Pt impurity at the Ti site of the TiGe<sub>2</sub>(010)/Ge(001) heterointerface, 1.24 × 10¹⁴ atoms per square centimeter; r2SCAN meta-GGA (remark: another sort of site lies lower; the Fermi level reaches a band edge; an idealized interface; this method failed its lab check); change in n-type Schottky barrier height (doped − undoped): 0.02 eV
B in place of Ge at the interface of NiGe(001) on Ge(001), 1.03×10¹⁴ per cm²; HSE06 hybrid DFT (remark: another sort of site lies lower; the Fermi level reaches a band edge; a coarse k-mesh; an idealized interface; the same calculation in r2SCAN failed its lab check); change in n-type Schottky barrier height (doped − undoped): -0.01 eV
Zn in place of Ga at the interface of Ag(110) on GaAs(110), 0.73×10¹⁴ per cm²; r2SCAN meta-GGA (remark: an idealized interface; this method failed its lab check on Si and Ge); change in n-type Schottky barrier height (doped − undoped): 0.01 eV
C in place of Ge at the interface of NiGe(101) on Ge(111), 1.79×10¹⁴ per cm²; r2SCAN meta-GGA (remark: another sort of site lies lower; the Fermi level reaches a band edge; a lone dopant may differ; an idealized interface; this method failed its lab check); change in n-type Schottky barrier height (doped − undoped): 0.10 eV
As in place of Si at the interface of CoSi2(001) on Si(001), sevenfold, 1.69×10¹⁴ per cm²; r2SCAN meta-GGA (remark: an idealized interface; this method failed its lab check); change in n-type Schottky barrier height (doped − undoped): -0.41 eV
B in place of Si at the interface of TiSi(001) on Si(111), 0.49×10¹⁴ per cm²; r2SCAN meta-GGA (remark: another sort of site lies lower; an idealized interface; this method failed its lab check); change in n-type Schottky barrier height (doped − undoped): 0.12 eV
CoSi<sub>2</sub>(001) contact to Si(001) with a seven-fold interface and bismuth substituted for silicon there, 0.84 × 10¹⁴ atoms per square centimeter; r2SCAN meta-GGA (remark: an idealized interface; this method failed its lab check); change in n-type Schottky barrier height (doped − undoped): -0.23 eV
H as an interstitial at the interface of TiN(001) on Si(001), 1.35×10¹⁴ per cm²; r2SCAN meta-GGA (remark: an idealized interface; this method failed its lab check); change in n-type Schottky barrier height (doped − undoped): -0.02 eV
Ge in place of Ga at the interface of Pt(311) on GaN(10-10), 0.67×10¹⁴ per cm²; r2SCAN meta-GGA (remark: an idealized interface; this method failed its lab check on Si and Ge); change in n-type Schottky barrier height (doped − undoped): -0.12 eV
C_N at the Pt(311)/GaN(10-10) interface, 2.02 × 10¹⁴ atoms per square centimeter; HSE06 hybrid DFT (remark: a coarse k-mesh; this method puts another site lower; an idealized interface; the same calculation in r2SCAN failed its lab check on Si and Ge); change in n-type Schottky barrier height (doped − undoped): 0.20 eV
interfacial S occupying the As site at the Au(001)/GaAs(001) contact, 1.56 × 10¹⁴ atoms per square centimeter; r2SCAN meta-GGA (remark: a lone dopant may differ; an idealized interface; this method failed its lab check on Si and Ge); change in n-type Schottky barrier height (doped − undoped): -0.31 eV